When mu-Nb7Co6 is calculated with r2SCAN, the isochoric heat capacity CV at T = 50 K is 69 J/(mol K), the isochoric heat capacity CV at T = 100 K is 191 J/(mol K), the isochoric heat capacity CV at T = 200 K is 280 J/(mol K), the isochoric heat capacity CV at T = 298 K is 303 J/(mol K), the isochoric heat capacity CV at T = 600 K is 318 J/(mol K) and the isochoric heat capacity CV at T = 1000 K is 322 J/(mol K).
We ran a learned potential, harmonic, at constant volume, on a structure that the potential relaxed and DFT didn't on monoclinic Ir2Pt6Si3B (space group Cm, no. 8) (element: B) and found that its harmonic heat capacity at 298 K by a learned potential is 265 J/(mol K).
When orthorhombic TiNbO4 (space group Pmma, no. 51) is calculated with PBEsol+DMFT, the electronic heat capacity coefficient is 17.856 mJ/(mol K²).
We ran PBEsol+DMFT on rhombohedral Nb5Ga2C3 (space group R-3m, no. 166) and found that its electronic heat capacity coefficient is 7.61 mJ/(mol K²).
When orthorhombic GaP (space group Cmc2_1, no. 36) is calculated with PET-OMAD-S (machine-learned potential), the orientation-averaged linear thermal expansion coefficient αL(300 K) is 5.521 ppm/K, the Grüneisen parameter at 300 K is 0.712, the molar heat capacity at constant pressure and 300 K is 44.10 J/(mol K) and the S(298.15 K) is 54.82 J/(mol K). In the lab, GaP (F-43m) shows a Grüneisen parameter of 0.76 (high-temperature value, thermal expansion) and a standard entropy of 53.2 J/(mol K) (298 K). In the lab, GaP (cubic, F-43m) shows a heat capacity of 43.8 J/(mol K). In the lab, GaP (zincblende, F-43m) shows a linear thermal expansion coefficient of 5.3 10⁻⁶/K (single crystal, 300 K, n-type, 1-8e16 cm-3).
We ran r2SCAN on orthorhombic Ba5Sr (space group Cmmm, no. 65) and found that its E_hull is 5 meV per atom, its crystal binding energy relative to isolated atoms is 2.01 eV atom⁻¹, its density of states at the Fermi level is 0.78 per eV per atom, its γ_band is 10.98 mJ/(mol K²) and its calculated density is 3.30 g/cm^3.
We ran r2SCAN on Ti6VGa (space group Amm2) and found that its E_hull is 45 meV per atom, its crystal binding energy relative to isolated atoms is 4.58 eV atom⁻¹, its density of states at the Fermi level is 0.80 per eV per atom, its γ_band is 15.12 mJ/(mol K²) and its calculated density is 5.04 g/cm^3.
We ran r²SCAN+rVV10 on amorphous In0.66Al0.16Ga0.11Sn0.07O1.53 (remark: a learned potential made the glass) and found that its S_vib(300 K) is 2.50 k_B per atom and its zero-point energy is 66.5 meV per atom.
We ran r2SCAN on tetragonal TaFe2Rh (space group P4/mmm, no. 123) and found that its E_hull is 107 meV per atom, its crystal binding energy relative to isolated atoms is 5.84 eV atom⁻¹, its density of states at the Fermi level is 0.58 per eV per atom, its γ_band is 5.44 mJ/(mol K²), its calculated density is 12.09 g/cm^3 and its formation energy per atom including spin-orbit coupling is -0.166 eV atom⁻¹.
When orthorhombic Ag2BiInS4 (space group Pmn2_1, no. 31) is calculated with r²SCAN+rVV10, the phonon entropy at 50 K is 72.8 J/(mol K), the phonon entropy at 100 K is 146.4 J/(mol K), the phonon entropy at 200 K is 253.6 J/(mol K), the phonon entropy at 298 K is 326.4 J/(mol K), the phonon entropy at 600 K is 460.8 J/(mol K) and the phonon entropy at 1000 K is 561.6 J/(mol K).
When trigonal TiSnPtSe6 (space group P312, no. 149) (at 8 GPa) is calculated with PBEsol+DMFT, the electronic heat capacity coefficient is 4.194 mJ/(mol K²).
We ran PBEsol+DMFT on tetragonal Mg4Ta2Ni3Pd3 (space group P4/mmm, no. 123) (on the lattice of Mg4Ta2Pd3Pt3) and found that its electronic heat capacity coefficient is 18.07 mJ/(mol K²).